Simulation summary

| Formula | Symmetry | Functional | Remark | Result |
|---|---|---|---|---|
| RuPoSe | Pca21 | optB86b-vdW | - | total magnetic moment 0.00 μB/formula unit |
| triclinic FeNbF₆ | P1̄ | r²SCAN+U | - | net moment per formula unit 3.00 μB |
| tetragonal ZnCo₄O₅ | I4̄ | PBE+U | - | total magnetic moment 0.00 μB/formula unit |
| VCrMn3 | Cmcm | DFT-r2SCAN | - | total magnetic moment 0.00 μB per formula unit |
| tetragonal ScZr₄N₅ | I4/m | DFT-r2SCAN | - | total spin moment 0.00 μB/formula unit |
| tetragonal tetrasulphur tetranitride | I4̄m2 | r²SCAN+D4 | - | magnetic moment per formula unit 0.00 μB |
| antiperovskite Fe₃RhN | Pm3̄m | HSEsol | - | magnetic moment per formula unit 10.00 μB |
| chalcopyrite ZnSiSb₂ | - | DFT-r2SCAN | - | total moment μ_tot 0.00 μB per formula unit |
| tetragonal Ta₅Sb₂As | I4/mcm | r²SCAN+rVV10 | - | net magnetic moment 0.00 μB/formula unit |
| rhombohedral Cs₃Ag₃P₂ | R3̄m | DFT-PBE | - | M_tot per f.u. 0.00 μB |
| orthorhombic TaNiCo₂Cu₂ | Imm2 | optB88-vdW | another spin order may be lower | magnetic moment 1.25 μB per formula unit |
| GdZrSb | I4/mmm | DFT-r2SCAN | the magnetic order is undecided | net magnetic moment 0.00 μB/formula unit |